First-principles data

With r2SCAN+rVV10, we obtain for monoclinic C10H2Ag4O8 (P21/c, monoclinic) an elastic constant (C46) of 4.1 GPa.